DFT results

When Cu3AgGa4O8 [No. 166] is calculated with r2SCAN, the conventional cell volume (hexagonal axes) is 535.7 Å³ and the number of atoms in the cell is 48.

We ran SevenNet-l3i5 (machine-learned potential) on MgHfPtPd [No. 216] and found that its conventional cell volume is 275.4 Å³ and its number of formula units Z is 4.

When CuPt-ordered In2AsSb [R3m] is calculated with PET-OMat-S (machine-learned potential), the volume of the unit cell (hexagonal axes) is 397.0 Å³ and the number of atoms in the cell is 12.

When Cu2RhCo4Ni [P4/mmm] is calculated with MACE-MPA-0 (machine-learned potential), the unit cell volume (Z = 1) is 93.17 Å³.